compound, space group, method, remark, result
ReNi2, #63, LDA, -, cell volume V 137.3 Å³; number of formula units Z 4
Sr2AlVO6, Fm-3m, N12, -, cell volume V (Z = 4) 429.5 Å³
MgNi3S4, #215, vdW-DF3-opt2, -, cell volume V 133.9 Å³; number of formula units Z 1
BaNi2V2O8, #148, PBE, -, "cell volume V (hexagonal axes, Z = 3) 509.0 Å³; volume per atom 13.05 Å³"
MgV2O6, C2/c, r²SCAN+U, -, cell volume V (Z = 4) 568.8 Å³
Mg3TeSeS, #9, r²SCAN+rVV10, -, cell volume V (24 atoms) 646.3 Å³
GeSi26C27, F-43m, r²SCANh, -, cell volume V 2231 Å³; number of formula units Z 4
Mn7Ni, #139, PBEsol, not the ground state; doubtful, cell volume V (Z = 2) 165.0 Å³
Sc2PdAu, #123, PBEsol, -, cell volume V 290.3 Å³; number of atoms in the cell 16
Au2AgPd2Zn2, C2/m, TM, -, cell volume V 213.8 Å³; number of atoms in the cell 14
Cs2PbCl6, Fm-3m, r²SCAN+rVV10, -, cell volume V 1113 Å³; number of atoms in the cell 36
NaSnBr3, #36, rVV10, -, cell volume V (20 atoms) 642.3 Å³
BaZn2Si2, #139, r2SCAN, -, cell volume V 204.2 Å³; number of formula units Z 2
SrCaAl4Pt2Pb2, #38, HSE06, -, cell volume V (20 atoms) 447.0 Å³
BaCaZnBi2, #36, r2SCAN, -, cell volume V (20 atoms) 667.5 Å³
Cu2ZnGeSe4, #5, PBEsol, -, cell volume V (16 atoms) 343.4 Å³
cubic TiO2, #225, LDA, -, cell volume V 106.7 Å³; number of atoms in the cell 12
MgTe, Fm-3m, r2SCAN, -, cell volume V (8 atoms) 210.0 Å³
4Hb-TaS2, -, r²SCAN+D3(BJ), -, cell volume V 229.8 Å³; number of atoms in the cell 12; volume per atom 19.15 Å³
ReW2Ni12, I4/m, HSE06, -, cell volume V 336.6 Å³; number of formula units Z 2
Be3ZnO4, #38, PET-OMAD-S+D3(BJ) (machine-learned potential), -, cell volume V (16 atoms) 132.0 Å³; volume per atom 8.248 Å³
In2B2P3As, #156, HSE06, -, cell volume V (Z = 1) 140.3 Å³
Sc2InGaO6, P-3m1, SevenNet-l3i5 (machine-learned potential), -, cell volume V 126.3 Å³; number of atoms in the cell 10
Ba4Bi2O, #107, HSE06, -, cell volume V 527.9 Å³; number of formula units Z 2